Calculated properties

Formula; Symmetry; Method; Result
VCrF6; R-3, #148; GAM; "conventional cell volume (hexagonal axes) 307.6 Å³; number of formula units Z 3"
CaScCuSe3; P21/m; PET-OMat-S (machine-learned potential); "unit-cell volume 268.3 Å³; number of atoms in the cell 12"
Hf3S5Se; R3, #146; LDA; cell volume (hexagonal axes, Z = 3) 571.5 Å³
CdPb3Se4; Pm-3m, #221; r2SCAN+rVV10; conventional cell volume (8 atoms) 219.4 Å³
RuMgSe4; Pna2_1, #33; r2SCAN; "unit cell volume 479.3 Å³; number of atoms in the cell 24; volume per atom 19.97 Å³"
BiKTe2; R-3m, #166; r2SCAN; volume of the conventional unit cell (hexagonal axes, Z = 3) 446.9 Å³
body-centered tetragonal zinc oxide; -; PET-OMat-S (machine-learned potential); volume of the unit cell (Z = 4) 103.9 Å³
TaLiTe2; P6_3/mmc, #194; HSE06; cell volume (8 atoms) 178.1 Å³
NbCrN2; P4/mmm, #123; PBEsol; "cell volume (Z = 1) 38.64 Å³; volume per atom 9.659 Å³"
NaCl-type hafnium carbide; -; r2SCAN0; "unit cell volume 99.84 Å³; number of atoms in the cell 8"
InNi2Ta; Fm-3m, #225; LDA; "unit cell volume (Z = 4) 221.3 Å³; volume per atom 13.83 Å³"
2H-tantalum disulfide; -; PBE+D3(BJ); unit cell volume (Z = 2) 110.5 Å³